Q: What does r2SCAN+rVV10 give for monoclinic C6H8N2O2S2 (P2_1/c, no. 14)?
A: The electron occupation of the 2p subshell per carbon atom is 2.7, the band center ε_2p − E_VBM of occupied C states is -5.44 eV, the electron occupation of the 1s subshell per hydrogen atom is 0.6, the band center ε_1s − E_VBM of occupied H states is -5.53 eV, the electron occupation of the 2p subshell per oxygen atom is 4.8 and the band center ε_2p − E_VBM of occupied O states is -4.01 eV.

Q: What does r2SCAN give for LaCoZn2 (Cmcm)?
A: The electron occupation of the 3d subshell per zinc atom is 9.9 and the occupied Zn 3d band center relative to the Fermi level is -7.25 eV.

Q: What does r2SCAN give for tetragonal Zr2SnSb2 (P4/mbm, no. 127)?
A: The electron occupation of the 4d subshell per zirconium atom is 3.2, the occupied Zr 4d band center relative to the Fermi level is -2.25 eV, the electron occupation of the 5s subshell per tin atom is 1.5, the occupied Sn 5s band center relative to the Fermi level is -7.34 eV, the electron occupation of the 5p subshell per tin atom is 2.5 and the occupied Sn 5p band center relative to the Fermi level is -2.60 eV.

Task: estimate the r2SCAN result for HfPdZn4 (P6/mmm).
Answer: electron occupation of the 5d subshell per hafnium atom 3.8, occupied Hf 5d band center relative to the Fermi level -2.37 eV, electron occupation of the 4d subshell per palladium atom 9.4, occupied Pd 4d band center relative to the Fermi level -3.48 eV, electron occupation of the 3d subshell per zinc atom 10 and occupied Zn 3d band center relative to the Fermi level -7.66 eV

Task: estimate the r2SCAN result for tetragonal Rh5Ga4Sn (P4/mmm, no. 123).
Answer: electron occupation of the 4d subshell per rhodium atom 8.4, occupied Rh 4d band center relative to the Fermi level -3.09 eV, electron occupation of the 4s subshell per gallium atom 1.0, occupied Ga 4s band center relative to the Fermi level -8.17 eV, electron occupation of the 4p subshell per gallium atom 2.0 and occupied Ga 4p band center relative to the Fermi level -4.84 eV

Task: estimate the r2SCAN result for monoclinic Sr2Au5Sn2 (C2/m, no. 12).
Answer: electron occupation of the 5d subshell per gold atom 9.7, occupied Au 5d band center relative to the Fermi level -4.71 eV, electron occupation of the 5s subshell per tin atom 1.7, occupied Sn 5s band center relative to the Fermi level -7.47 eV, electron occupation of the 5p subshell per tin atom 3.1 and occupied Sn 5p band center relative to the Fermi level -3.38 eV

Task: estimate the r2SCAN result for monoclinic Na3BiCd2O6 (C2/m, no. 12).
Answer: electron occupation of the 6s subshell per bismuth atom 1.0, band center ε_6s − E_VBM of occupied Bi states -8.56 eV, electron occupation of the 6p subshell per bismuth atom 1.2, band center ε_6p − E_VBM of occupied Bi states -3.48 eV, electron occupation of the 4d subshell per cadmium atom 10 and band center ε_4d − E_VBM of occupied Cd states -6.27 eV

Task: estimate the r2SCAN result for D019 titanium trialuminide.
Answer: electron occupation of the 3d subshell per titanium atom 3.2, occupied Ti 3d band center relative to the Fermi level -1.95 eV, electron occupation of the 3p subshell per aluminum atom 2.2 and occupied Al 3p band center relative to the Fermi level -4.18 eV

Q: What does r2SCAN+U give for orthorhombic TbCuB5O10 (Ibam, no. 72)?
A: The electron occupation of the 5d subshell per terbium atom is 1.1, the band center ε_5d − E_VBM of occupied Tb states is -3.79 eV, the electron occupation of the 3d subshell per copper atom is 9.2, the band center ε_3d − E_VBM of occupied Cu states is -3.04 eV, the electron occupation of the 2p subshell per boron atom is 1.1 and the band center ε_2p − E_VBM of occupied B states is -5.59 eV.

Q: What does r2SCAN give for Ba2CaUO6 (P21/c)?
A: The electron occupation of the 2p subshell per oxygen atom is 4.9 and the band center ε_2p − E_VBM of occupied O states is -1.62 eV.

Task: estimate the r2SCAN+rVV10 result for orthorhombic TlAg2AsSe4 (I222, no. 23).
Answer: electron occupation of the 6s subshell per thallium atom 1.9, occupied Tl 6s band center relative to the Fermi level -5.20 eV, electron occupation of the 6p subshell per thallium atom 1.0, electron occupation of the 4d subshell per silver atom 9.8, occupied Ag 4d band center relative to the Fermi level -4.35 eV and electron occupation of the 4s subshell per arsenic atom 1.5

Q: What does r2SCAN give for tetragonal YNi2Al5 (I4/mmm, no. 139)?
A: The electron occupation of the 4d subshell per yttrium atom is 2.7, the occupied Y 4d band center relative to the Fermi level is -2.14 eV, the electron occupation of the 3d subshell per nickel atom is 8.9, the occupied Ni 3d band center relative to the Fermi level is -2.30 eV, the electron occupation of the 3p subshell per aluminum atom is 2.2 and the occupied Al 3p band center relative to the Fermi level is -3.52 eV.

Task: estimate the r2SCAN result for IrZnIn (Pmmm).
Answer: electron occupation of the 5d subshell per iridium atom 8.3, occupied Ir 5d band center relative to the Fermi level -2.87 eV, electron occupation of the 3d subshell per zinc atom 10, occupied Zn 3d band center relative to the Fermi level -7.36 eV, electron occupation of the 5s subshell per indium atom 1.2 and occupied In 5s band center relative to the Fermi level -6.61 eV

Task: estimate the r2SCAN result for Ag2HgGeO4 (Fmm2).
Answer: electron occupation of the 4d subshell per silver atom 9.9, occupied Ag 4d band center relative to the Fermi level -1.80 eV, electron occupation of the 5d subshell per mercury atom 9.8, occupied Hg 5d band center relative to the Fermi level -5.85 eV, electron occupation of the 4s subshell per germanium atom 0.5 and occupied Ge 4s band center relative to the Fermi level -7.75 eV

Q: What does r2SCAN give for trigonal SrLaPt2Ga2 (P-3m1, no. 164)?
A: The electron occupation of the 4s subshell per gallium atom is 1.4, the occupied Ga 4s band center relative to the Fermi level is -6.53 eV, the electron occupation of the 4p subshell per gallium atom is 2.2 and the occupied Ga 4p band center relative to the Fermi level is -2.58 eV.

Task: estimate the r2SCAN result for FeRh5Ga4 (P4/mmm).
Answer: electron occupation of the 3d subshell per iron atom 6.4, occupied Fe 3d band center relative to the Fermi level -4.02 eV, electron occupation of the 4d subshell per rhodium atom 8.4, occupied Rh 4d band center relative to the Fermi level -3.25 eV, electron occupation of the 4s subshell per gallium atom 1.0 and occupied Ga 4s band center relative to the Fermi level -8.26 eV